Computed values

## ScLuSb2 (P4/mmm, #123)
r2SCAN+rVV10 results
total magnetic moment per formula unit: 0.00 μB

## Pd2Ni4O9 (P-3c1, #165)
r2SCAN+U results
total magnetic moment per formula unit: 6.0 μB

## sodium hexafluoroiridate(IV) (P4_2/mnm, #136)
DFT-r2SCAN results
total magnetic moment per formula unit: 1.00 μB

## Fe2LaSrO6 (P4/mmm, #123)
DFT-PBEsol results
remark: another spin order may be lower
total magnetic moment per formula unit: 6.30 μB

## CdPt2Sr (Cmcm, #63)
DFT-PBE results
total magnetic moment per formula unit: 0.00 μB

## WCa2TeO8 (I-4, #82)
DFT-r2SCAN results
total magnetic moment per formula unit: 0.00 μB

## Al4CoFe (P4/mmm, #123)
DFT-r2SCAN results
total magnetic moment per formula unit: 1.58 μB

## Ga2Si (Pmma, #51)
DFT-r2SCAN results
total magnetic moment per formula unit: 0.00 μB

## Cs3LiPb4 (P-4m2)
DFT-r2SCAN results
total magnetic moment per formula unit: 0.00 μB

## Y2Sr2O5 (Cmcm, #63)
DFT-r2SCAN results
total magnetic moment per formula unit: 0.00 μB

## Li2B11C3 (Pm, #6)
DFT-r2SCAN results
total magnetic moment per formula unit: 0.00 μB

## AlMgLaLiN3 (C2/m, #12)
DFT-HSE06 results
total magnetic moment per formula unit: 0.00 μB

## GaHf3N5 (C2/m)
DFT-r2SCAN results
remark: the magnetic order is undecided
total magnetic moment per formula unit: 0.22 μB

## BaZnTi2N4 (R3)
DFT-r2SCAN results
total magnetic moment per formula unit: 0.00 μB

## ZnCdNa2F6 (R3, #146)
DFT (LDA) results
total magnetic moment per formula unit: 0.00 μB

## BaYAgSe3 (Cmcm)
DFT-r2SCAN results
total magnetic moment per formula unit: 0.00 μB

## CoFe5Mn2 (P4mm, #99)
rev-vdW-DF2 results
remark: another spin order may be lower
total magnetic moment per formula unit: 14.81 μB

## MnCu4Te4 (I-42m, #121)
DFT-PBEsol results
total magnetic moment per formula unit: 3.17 μB

## MnCaS2 (C2/c, #15)
r2SCAN+rVV10 results
total magnetic moment per formula unit: 0.00 μB

## Ti3MgSe6 (C2/m, #12)
r2SCAN+rVV10 results
remark: the magnetic order is undecided
total magnetic moment per formula unit: 0.00 μB

## Os2ThSi2 (I4/mmm, #139)
r2SCAN+rVV10 results
total magnetic moment per formula unit: 0.00 μB

## CdOs5Ti6 (P4/mmm, #123)
DFT-r2SCAN results
remark: the magnetic order is undecided
total magnetic moment per formula unit: 0.00 μB

## SnPtCe (P6_3mc, #186)
DFT-r2SCAN results
total magnetic moment per formula unit: 0.00 μB

## V2WMoS8 (P-6m2)
rev-vdW-DF2 results
remark: another spin order may be lower
total magnetic moment per formula unit: 1.40 μB

## EuSrCl4 (P4/mmm, #123)
r2SCAN+rVV10 results
total magnetic moment per formula unit: 7.00 μB

## K6FeO4 (P63mc)
DFT-r2SCAN results
remark: another spin order may be lower
total magnetic moment per formula unit: 4.75 μB

## Ni7Co2 (P-31m, #162)
DFT (LDA) results
total magnetic moment per formula unit: 7.62 μB

## berthierite (FeSb2S4)
HSEsol results
remark: in its own antiferromagnetic order
total magnetic moment per formula unit: 0.00 μB

## Ni2CdNaF7 (Imma, #74)
PBE+U results
total magnetic moment per formula unit: 0.00 μB

## CuAl2-type iron distannide
DFT (LDA) results
remark: not the ground state
total magnetic moment per formula unit: 1.32 μB

## KMgInSb2 (P3m1)
r2SCAN+rVV10 results
total magnetic moment per formula unit: 0.00 μB

## FeCrScB6 (Pmma, #51)
DFT-PBE results
total magnetic moment per formula unit: 0.00 μB